Computed values

DFT (r2SCAN) run on monoclinic NaBeAlN₂ [#10] finished: unit cell volume (Z = 2) = 101.5 Å³
DFT (PBE) run on diopside (CaMgSi2O6) [C2/c] finished: cell volume V = 456.0 Å³, number of atoms in the cell = 40
DFT (r2SCAN) run on cubic Cr₃Pt [#221] finished: volume of the conventional unit cell = 49.51 Å³, number of formula units Z = 1
DFT (r2SCAN) run on monoclinic KAuF₄ [#12] finished: volume of the unit cell (12 atoms) = 212.2 Å³
DFT (r2SCAN) run on cubic LiMg₂Tl [#225] finished: conventional cell volume = 329.8 Å³, number of formula units Z = 4
DFT (r2SCAN) run on WC-type NbN [P-6m2] finished: volume of the unit cell (Z = 1) = 21.72 Å³
PET-OMATPES (a learned potential that was trained on r²SCAN), at its own relaxed structure and not DFT's run on orthorhombic Ca₂Fe₂O₅ [#62] finished: unit cell volume = 445.3 Å³, number of formula units Z = 4
DFT (PBEsol) run on hexagonal BaHgGe [#194] finished: volume of the unit cell = 176.1 Å³, number of formula units Z = 2
DFT (PBEsol) run on monoclinic Rh₃WO₈ [#3] finished: unit cell volume (12 atoms) = 124.7 Å³, volume per atom = 10.39 Å³
PBE+D4 run on rock salt AlN finished: cell volume V = 65.39 Å³, number of atoms in the cell = 8
hybrid DFT (HSE06) run on LaMnF6 [C2/c] finished: unit cell volume (Z = 4) = 478.7 Å³
DFT (PBEsol) run on cubic TiH [#225] finished: unit-cell volume = 71.12 Å³, number of atoms in the cell = 8, volume per atom = 8.890 Å³
HSE06+D3 run on tetragonal SrSiAs₂ [#122] finished: cell volume = 381.6 Å³, number of formula units Z = 4, volume per atom = 23.85 Å³
DFT-LDA run on tetragonal ZrAgGe₂ [#129] finished: cell volume (Z = 2) = 136.5 Å³
DFT (PBEsol) run on Ni6SiGe [Fm-3m] finished: cell volume V = 341.3 Å³, number of formula units Z = 4
SevenNet-l3i5 (machine-learned potential) run on monoclinic Ta₂PdAuAl₂ [#12] finished: unit cell volume = 196.7 Å³, number of atoms in the cell = 12